Q: What does r2SCAN give for trigonal Sn2Pd4Sr3As2 (P-3m1, trigonal)?
A: The As 4s electron count per atom (filled states) is 1.7, the band center ε_4s − E_F of occupied As states is -10.71 eV, the As 4p electron count per atom (filled states) is 4.3 and the band center ε_4p − E_F of occupied As states is -2.50 eV.

Q: What does r²SCAN+U give for orthorhombic Cu3Ca2O5 (Immm, orthorhombic)?
A: The Cu 3d electron count per atom (filled states) is 9.2, the occupied Cu 3d band centre relative to the VBM is -3.86 eV, the O 2p electron count per atom (filled states) is 5.3 and the occupied O 2p band centre relative to the VBM is -2.79 eV.

Task: estimate the r2SCAN result for orthorhombic Al9Pd2Ba3 (Immm, orthorhombic).
Answer: Ba 5p electron count per atom (filled states) 5.9, band center ε_5p − E_F of occupied Ba states -13.69 eV, Pd 4d electron count per atom (filled states) 9.4, band center ε_4d − E_F of occupied Pd states -3.68 eV, Al 3p electron count per atom (filled states) 2.4 and band center ε_3p − E_F of occupied Al states -2.81 eV

Task: estimate the r2SCAN result for cubic Ni7Sc4Ge6 (Im-3m, cubic).
Answer: Ge 4p electron count per atom (filled states) 3.1 and band center ε_4p − E_F of occupied Ge states -3.80 eV

Task: estimate the r2SCAN result for tetragonal MgLa2O4 (I4/mmm, tetragonal).
Answer: La 5d electron count per atom (filled states) 1.2, occupied La 5d band centre relative to the VBM -2.12 eV, La 4f electron count per atom (filled states) 0.2, occupied La 4f band centre relative to the VBM -1.34 eV, O 2p electron count per atom (filled states) 5.0 and occupied O 2p band centre relative to the VBM -1.59 eV

Task: estimate the r²SCAN+rVV10 result for monoclinic SnCuKTe3 (P21/m, monoclinic).
Answer: K 3p electron count per atom (filled states) 6.0, band center ε_3p − E_F of occupied K states -14.47 eV, Cu 3d electron count per atom (filled states) 9.8, band center ε_3d − E_F of occupied Cu states -2.50 eV, Sn 5s electron count per atom (filled states) 1.5 and band center ε_5s − E_F of occupied Sn states -7.61 eV

Q: What does r2SCAN give for Bi3(Se2O5)(SeO3)3F (P21)?
A: The Bi 6s electron count per atom (filled states) is 1.9, the occupied Bi 6s band centre relative to the VBM is -7.85 eV, the Bi 6p electron count per atom (filled states) is 1.2, the occupied Bi 6p band centre relative to the VBM is -4.04 eV, the Se 4p electron count per atom (filled states) is 2.1 and the occupied Se 4p band centre relative to the VBM is -4.71 eV.

Q: What does r²SCAN+rVV10 give for orthorhombic InPbRbTe3 (Cmcm, orthorhombic)?
A: The Rb 4p electron count per atom (filled states) is 6.0, the occupied Rb 4p band centre relative to the VBM is -11.41 eV, the Pb 6s electron count per atom (filled states) is 2.0, the occupied Pb 6s band centre relative to the VBM is -7.23 eV, the Pb 6p electron count per atom (filled states) is 1.7 and the In 5s electron count per atom (filled states) is 1.1.

Q: What does r2SCAN give for monoclinic Ga8Ag2Pd (C2/m, monoclinic)?
A: The Ga 4p electron count per atom (filled states) is 2.0 and the band center ε_4p − E_F of occupied Ga states is -4.08 eV.

Q: What does r2SCAN give for TmIrSn (P-62m)?
A: The Tm 5d electron count per atom (filled states) is 2.1, the band center ε_5d − E_F of occupied Tm states is -2.74 eV, the Ir 5d electron count per atom (filled states) is 8.2, the band center ε_5d − E_F of occupied Ir states is -2.54 eV, the Sn 5s electron count per atom (filled states) is 1.3 and the band center ε_5s − E_F of occupied Sn states is -8.04 eV.

Task: estimate the r2SCAN result for TiV3Ga2 (C2/m).
Answer: Ga 4p electron count per atom (filled states) 2.6 and band center ε_4p − E_F of occupied Ga states -2.98 eV

Q: What does r2SCAN give for monoclinic Bi2GaAu2 (C2/m, monoclinic)?
A: The Bi 6s electron count per atom (filled states) is 1.9, the band center ε_6s − E_F of occupied Bi states is -10.92 eV, the Bi 6p electron count per atom (filled states) is 3.1 and the band center ε_6p − E_F of occupied Bi states is -3.05 eV.